Computed values

Within r²SCAN+rVV10, monoclinic C16H12FeN6S4 in P2_1/c, monoclinic is found to have a bulk modulus of 14 GPa.
Within r2SCAN, monoclinic Au2PdMg2 in C2/m, monoclinic is found to have a mean Bader basin volume (Mg) of 5.6 Å³, a mean Bader basin volume (Pd) of 22.0 Å³ and a mean Bader basin volume (Au) of 25.2 Å³.
Mg3Si6P8 in P4332 was studied in r2SCAN, where its energy above hull equals 8 meV/atom, its cohesive energy equals 3.95 eV/atom and its density equals 2.26 g/cm³.
Within HSE06, the (10-12) surface of trigonal ScLaTeO6 in P-31c, trigonal (O-terminated, with 2 O beneath, from the bulk band edges) is found to have a surface ionization energy of 8.13 eV.
monoclinic Al2CaSiO6 in P2_1/c, monoclinic was studied in r2SCAN, where its electron effective mass equals 0.46 electron masses.
Li4Ni3Co3Sn2O16 in Cm was studied in r²SCAN+U, where its net spin moment (with spin-orbit coupling) equals 3.00 μB per formula unit.
A vacancy on the O site in amorphous indium-gallium-zinc-oxygen (14.3 at.% In, 14.3 at.% Ga, 14.3 at.% Zn and 57.1 at.% O) was studied in HSE06 (remark: this method failed its lab check; a learned potential made the glass; often metastable), where its standard deviation over sites of the transition level above valence band (+2/0) equals 0.26 eV.
Co2Mn3Fe(PO4)6 in P1 was studied in r²SCAN+U, where its formation energy equals -2.16 eV per atom.